rhombohedral Nb1 P2 Zr1 [R3m] by r2SCAN -> ρ$_{calc}$ 5.882 g/cc, mean distance to the closest neighbouring atom 2.546 Å, cell parameter a 3.585 Å, lattice constant c 18.73 Å, ⟨d⟩ from the Zr site to its 6 NNs 2.632 Å
ScTaO4 [C2/c], electrons by r2SCAN + spin-orbit coupling -> maximum S²σ/τ at 300 K for abs(S) ≥ 100 μV/K 13 ×10¹⁰ W/(m K² s)
orthorhombic C1 N1 [Pnnm], -1% uniaxial strain along [010] by r2SCAN -> lowest ω$_{opt}$(Γ) (< 0 if imaginary) 292.7 cm-1
cubic Al3 Ge3 I1 Na4 O12 [P-43n] by r2SCAN -> EFG V$_{zz}$ (O) 9.20 ×10²¹ V/m², η of the EFG at O 0.25, absolute value of eQV_zz/h at the oxygen nucleus 5.70 MHz, maximum oxygen nuclear quadrupole resonance (NQR) frequency 1.69 MHz, EFG V$_{zz}$ (I) 0.00 ×10²¹ V/m²
monoclinic B1 O3 Sb1 [P2$_1$/c] by r2SCAN+rVV10 shifted to the HSE06 gap -> n (E ∥ b, λ = 589 nm) 1.94, n at 589 nm along the indicatrix axis 30° from the crystallographic c axis 1.96, 589 nm refractive index along an indicatrix axis inclined at 13° to a 2.03
monoclinic Br4 Cd1 In2 O2 [P2$_1$/c] by r2SCAN+rVV10 -> ρ$_{calc}$ 5.20 g/cc, formation energy with respect to competing phases 10 meV/atom, energy of cohesion 3.37 eV atom⁻¹
zinc blende BeS, interstitial S ($\mathrm{S_{i}}$) by r2SCAN with HSE06 band edges -> zero-phonon transition energy for electron capture by the q = +1 defect 3.22 eV, d$_{FC}$ (electron capture, initial charge state +1) 0.41 eV, ⟨ħω⟩ (e⁻ capture, initial q = +1) 65 meV, Huang–Rhys factor S (lower bound, electron capture, q = +1) 6.3, classical activation energy for non-radiative electron capture by a centre of charge +1 4.81 eV, emission peak energy for radiative electron capture in charge state +1 2.81 eV
Pt2AuB2 [I4/mmm] by r2SCAN -> lightness in the CIE L*a*b* color space 72, a* (CIELAB colour) -1, b* (CIELAB color) -7, C*$_{ab}$ 7
tetragonal MgSiAs$_2$(101) covered by tetragonal TiAl(110) by r2SCAN+rVV10 with HSE06 band edges (remark: this method failed a lab check: a barrier's change between two metals on one substrate) -> n-type barrier height 0.76 eV, p-type barrier height 0.99 eV
La5Pd2Al [I4/mcm] by r2SCAN -> volume-normalized absorption cross section of a small nanosphere in water (400–700 nm) 23 μm²/μm³, volume-normalized absorption cross section of a small nanosphere in water (700–1350 nm) 4.3 μm²/μm³
tetragonal Ba1 Co2 Sb2 [I4/mmm] by HISS (remark: doubtful: it relaxed to a cell whose proportions differ from the given one's by over 8%) -> computed VBM–CBM gap 0.00 eV
orthorhombic Ba1 Cu1 Se3 Y1 [Cmcm] by r2SCAN + spin-orbit coupling (remark: The undoped crystal's own electrons and holes change the coefficient by 10 μV/K or more up to 10¹⁸ per cm³ at 900 K, and the second set's often at heavier doping and lower temperature too. Those values hang on the gap, and on giving electrons and holes the same relaxation time. r2SCAN usually makes a gap too narrow. HSE06 gives these bands a gap of 1.68 eV) -> intrinsic Seebeck coefficient at 600 K with DOS scattering -500 μV/K, intrinsic Seebeck coefficient at 900 K with DOS scattering -480 μV/K
tetragonal Co1 Ir5 Si3 [I-4m2] by PBEsol (remark: doubtful) -> magnetic moment per atom 0.06 μB/atom
Bi3Sb2Br2 [R-3m] by r2SCAN+D4 -> volume 33.0 Å³/atom
TcP3 [Pnma] by r2SCAN -> hydrostatic bulk modulus 166 GPa
Ni5AgGa4 [P4/mmm] by r2SCAN -> EFG V$_{zz}$ (Ag) -0.45 ×10²¹ V/m², η of the EFG at Ag 0.00